[r2SCAN] normal spinel Mg2TiO4 [Fd-3m]: volume of the conventional unit cell = 588.1 Å³, number of formula units Z = 8, volume per atom = 10.50 Å³
[PBE] tetragonal Rb2CaH4 [I4/mmm]: volume of the conventional unit cell (14 atoms) = 302.1 Å³
[LDA] PdPtF8 [Imm2] (remark: doubtful: it relaxed to a cell whose proportions differ from the given one's by over 8%): volume of the conventional unit cell (Z = 2) = 234.1 Å³
[r²SCAN+rVV10] monoclinic HfNb12Se25 [Pm]: volume of the conventional unit cell = 2009 Å³, number of formula units Z = 2
[r²SCAN+rVV10] rhombohedral Rb4Pr3BiS8 [R-3m]: volume of the conventional unit cell (hexagonal axes) = 1405 Å³, number of formula units Z = 3
[rev-vdW-DF2] orthorhombic Cd4SSe3 [Pmm2]: volume of the conventional unit cell (8 atoms) = 195.1 Å³
[HSE06] orthorhombic NbPd [Pmma]: volume of the conventional unit cell (Z = 2) = 63.89 Å³
[r2SCAN] orthorhombic LiPd3H4 [Pbam]: volume of the conventional unit cell (Z = 2) = 146.9 Å³, volume per atom = 9.180 Å³
[r2SCAN] rhombohedral ZnGaSbTe [R3m]: volume of the conventional unit cell (hexagonal axes) = 345.2 Å³, number of formula units Z = 3, volume per atom = 28.77 Å³
[HSE06] tetragonal AgGaAl5 [P4/mmm]: volume of the conventional unit cell (7 atoms) = 124.7 Å³, volume per atom = 17.82 Å³
[TM] Zr2PtAl3 [Cmmm]: volume of the conventional unit cell (12 atoms) = 208.0 Å³
[r2SCAN] trigonal CoNiW2P4 [P-3m1]: volume of the conventional unit cell = 105.8 Å³, number of formula units Z = 1
[MACE-MPA-0 (machine-learned potential)] orthorhombic Hf3N2O3 [Cmc21]: volume of the conventional unit cell (32 atoms) = 454.3 Å³, volume per atom = 14.20 Å³
[PBEsol] tetragonal Mg2Co3Cu3C2 [P-4m2]: volume of the conventional unit cell = 110.4 Å³, number of atoms in the cell = 10
[r2SCAN] rhombohedral Ca3SbO6 [R-3]: volume of the conventional unit cell (hexagonal axes, 60 atoms) = 864.0 Å³
[r2SCAN] orthorhombic Si2CSn [Pmn21]: volume of the conventional unit cell (Z = 2) = 142.8 Å³
[PBEsol+D3] tetragonal Li2NaAuO [P4/mmm]: volume of the conventional unit cell (Z = 1) = 67.72 Å³
[PBE] monoclinic Sn2Si2Ge3C [Cm]: volume of the conventional unit cell (Z = 2) = 353.6 Å³
[PET-OMat-S+D3(BJ) (machine-learned potential)] In2Al4AsP3Sb2 [C2]: volume of the conventional unit cell (24 atoms) = 599.4 Å³
[r2SCAN] PbCu16B15Se32 [I-4]: volume of the conventional unit cell (Z = 2) = 2240 Å³, volume per atom = 17.50 Å³
[MACE-MPA-0 (machine-learned potential)] monoclinic AlGa7PAs7 [Cm]: volume of the conventional unit cell = 746.3 Å³, number of atoms in the cell = 32
[r2SCAN] tetragonal Pd5InSb [P4/mmm]: volume of the conventional unit cell (Z = 1) = 121.0 Å³
[PBE] tetragonal Ti5MnBi2 [I4/mcm]: volume of the conventional unit cell (Z = 4) = 604.8 Å³, volume per atom = 18.90 Å³
[EAM (force field)] TiAl7 [Fm-3m]: volume of the conventional unit cell (Z = 4) = 528.7 Å³, volume per atom = 16.52 Å³
[PBE] CaGdPd [P-62m]: volume of the conventional unit cell (9 atoms) = 243.5 Å³
[r2SCAN] tetragonal ScNi4Si3 [P4/mmm]: volume of the conventional unit cell (Z = 1) = 104.6 Å³
[r2SCAN] LiRhS4 [P21/c]: volume of the conventional unit cell = 193.2 Å³, number of atoms in the cell = 12
[r²SCANh] monoclinic Cs7Li4TlTa4O16 [Pm]: volume of the conventional unit cell = 647.0 Å³, number of formula units Z = 1
[vdW-DF3-opt2] orthorhombic STe2 [Fmmm]: volume of the conventional unit cell = 358.5 Å³, number of atoms in the cell = 12
[MACE-MPA-0 (machine-learned potential)] GeScSbTe4 [I-4m2]: volume of the conventional unit cell (Z = 2) = 434.9 Å³
[rSCAN] Mg3Al [Pm-3m]: volume of the conventional unit cell = 82.84 Å³, number of formula units Z = 1
[PBEsol] Ba2Zn2AsSbF2 [P4mm]: volume of the conventional unit cell = 175.7 Å³, number of atoms in the cell = 8